DFT results

[r2SCAN+rVV10] UCl4F [I4/m, no. 87]: energy of formation = -2.3 eV per atom
[r²SCAN] Li2YAsO [P4/mmm, no. 123]: electron density of states mass = 0.25 m_e, effective density of conduction states at 300 K = 3.2e+18 per cm³, distance to the next conduction band = 2.70 eV, hole mass = 0.16 m_e, hole density of states mass = 1.3 m_e, effective density of valence states at 300 K = 3.6e+19 per cm³